crystal & symmetry & theory & result \\
\hline
rhombohedral Ho7FeI12 & R-3, #148 & r²SCAN+rVV10 & mean Bader charge (Ho) 1.56 e; mean Bader charge (Fe) -2.58 e; mean Bader charge (I) -0.69 e \\
Y2ZrNi9 & R-3m & r2SCAN & mean Bader charge (Y) 1.51 e; mean Bader charge (Zr) 1.66 e; mean Bader charge (Ni) -0.52 e \\
CaCo4Sn12 & Im-3 & r2SCAN & mean Bader charge (Ca) 1.36 e; mean Bader charge (Co) -0.54 e; mean Bader charge (Sn) 0.07 e \\
rhombohedral Cs2CaP2O6 & R-3m, #166 & r2SCAN & mean Bader charge (Cs) 0.86 e; mean Bader charge (Ca) 1.69 e; mean Bader charge (P) 3.02 e; mean Bader charge (O) -1.57 e \\
Cs2YF5 & P4/mmm & r2SCAN & mean Bader charge (Cs) 0.93 e; mean Bader charge (Y) 2.35 e; mean Bader charge (F) -0.84 e \\
tetragonal In2SnGeBr6 & P4mm, #99 & r²SCAN+rVV10 & mean Bader charge (In) 0.77 e; mean Bader charge (Sn) 1.19 e; mean Bader charge (Ge) 0.98 e; mean Bader charge (Br) -0.62 e \\
Ta3Br7 & Cmce & r²SCAN+rVV10 & mean Bader charge (Ta) 1.27 e; mean Bader charge (Br) -0.54 e \\
tetragonal Cs3UI6 & P42/m, #84 & r²SCAN+U & mean Bader charge (Cs) 0.84 e; mean Bader charge (U) 1.88 e; mean Bader charge (I) -0.73 e \\
Ca4NiPt & C2/c & r2SCAN & mean Bader charge (Ca) 1.19 e; mean Bader charge (Ni) -1.98 e; mean Bader charge (Pt) -2.77 e \\
Ag2CuSbSe4 & I-42m & r²SCAN+rVV10 & mean Bader charge (Ag) 0.32 e; mean Bader charge (Cu) 0.46 e; mean Bader charge (Sb) 1.11 e; mean Bader charge (Se) -0.55 e \\
tetragonal RhPt3 & P4/mmm, #123 & r2SCAN & mean Bader charge (Rh) 0.26 e; mean Bader charge (Pt) -0.09 e \\
tetragonal LaSeF & - & r2SCAN & mean Bader charge (La) 2.05 e; mean Bader charge (Se) -1.21 e; mean Bader charge (F) -0.84 e \\